Task: estimate the r2SCAN result for HgCd7Te8 (F-43m).
Answer: Fröhlich effective mass for holes 0.51 m₀ and Fröhlich effective mass for electrons 0.076 m₀

Q: What does r2SCAN shifted to the HSE06 gap give for F5 K2 O1 V1 (#8)?
A: The direct absorption edge (α = 1 μm⁻¹) is 4.98 eV, the computed absorption onset relative to the band gap is 0.02 eV, the absorption coefficient at 589 nm from direct transitions is 0.00 per μm and the ideal PCE at 0.5 μm absorber thickness (direct transitions only) is 0.0 %.

Task: estimate the r2SCAN result for Y6ZrS8 (yttrium zirconium sulfide) (#225).
Answer: DOS(EF) 0.43 per eV per atom

Task: estimate the r2SCAN result for Zr3Ir2Si3 (Cmcm).
Answer: average interband dielectric loss factor ε″ over the 800–2500 nm band 21

Q: What does HSE06 give for a (10-11) slab of BaZn2V2O8 (barium zinc vanadium oxide) (#147) (outermost layer O, subsurface Zn, from the bulk band edges)?
A: The surface electron affinity is 2.5 eV.

Task: estimate the HSE06 result for TiMoSi (Ima2).
Answer: ΔHf -0.6 eV per atom

Q: What does r2SCAN+rVV10 give for MgAl2Cl8 (magnesium aluminum chloride) (#15)?
A: The Al 3p PDOS per atom integrated over occupied states is 1.5, the Cl 3p PDOS per atom integrated over occupied states is 5.5 and the occupied Cl 3p band center relative to the valence band maximum is -1.56 eV.

Q: What does r2SCAN+rVV10 with HSE06 band edges give for a S-on-Mo antisite (S(Mo)) in 2H-MoSeS (#186) (remark: further charges may be stable)?
A: The ZPL (h⁺ capture at q = -1) is 0.75 eV, the relaxation energy for hole capture in charge state -1 is 0.04 eV, the emission peak energy for radiative hole capture in charge state -1 is 0.71 eV and the emission FWHM at 300 K for hole capture in charge state -1 is 0.11 eV.